Calculated properties

orthorhombic MnFr2Se2 in Ibam was studied in r2SCAN+rVV10, where its mean Bader effective charge QB of Fr equals 0.77 e, its mean Bader effective charge QB of Mn equals 1.04 e and its mean Bader effective charge QB of Se equals -1.29 e.